Computed values

compound & space group & theory & result \\
\hline
CaHgNi$_4$ & F-43m, cubic & PET-OMat-S (machine-learned potential) & volume of the conventional unit cell (Z = 4) 350.1 Å³; volume per atom 14.59 Å³ \\
layered hexagonal MgMoN$_2$ & - & DFT-r2SCAN & cell volume (8 atoms) 77.68 Å³ \\